Simulation summary

[LDA] orthorhombic BNH5I (#36): volume of the unit cell (Z = 4) = 351.4 Å³
[r2SCAN] rhombohedral SrSmO(BO3) (#155): conventional cell volume (hexagonal axes) = 878.8 Å³, number of atoms in the cell = 63
[r2SCAN] orthorhombic ScRhB2 (#62): cell volume = 180.5 Å³, number of atoms in the cell = 16, volume per atom = 11.28 Å³
[r²SCAN+rVV10] monoclinic Ru4Si5O20 (#5): conventional cell volume (Z = 4) = 1337 Å³
[PBE] orthorhombic ScIrPd (#74): unit-cell volume = 205.4 Å³, number of formula units Z = 4, volume per atom = 17.12 Å³
[r2SCAN] monoclinic KTa(AsO4)2 (#12): conventional cell volume = 380.6 Å³, number of formula units Z = 2, volume per atom = 15.86 Å³
[WC] rutile molybdenum(IV) oxide (#136): volume of the unit cell (6 atoms) = 67.42 Å³, volume per atom = 11.24 Å³
[rSCAN] cubic Sn (elemental tin) (#223): volume of the unit cell (8 atoms) = 223.6 Å³